When Rb3K3BaHfNb6O21 in P1 is calculated with DFT-r2SCAN, the net moment is 0.00 μB/formula unit.
When ScRhCu2 in P2/m is calculated with DFT-r2SCAN, the net moment is 0.00 μB/formula unit.
We ran DFT-r2SCAN on Zr2Si3 in Fmmm and found that its net moment is 0.00 μB/formula unit.
We ran DFT-r2SCAN on delafossite CuFeO2 and found that its net moment is 0.00 μB/formula unit.
When BaMg12Cd3Te16 in I-43m is calculated with HSEsol, the net moment is 0.00 μB/formula unit.
When Cu2FeSnS4 in Fmm2 is calculated with PBE0, the net moment is 0.00 μB/formula unit.
When CoFe in I41/amd is calculated with DFT-PBE (remark: another spin order may be lower), the net moment is 4.10 μB/formula unit.
When 1T-CrTe2 is calculated with DFT-r2SCAN, the net moment is 2.54 μB/formula unit.